Calculated properties

When tetragonal B2CGdRh2 (I4/mmm) is calculated with GGA-PBEsol, the EPC constant λ for minority-spin electrons is 0.35 and the transport EPC parameter in the minority spin channel is 0.37.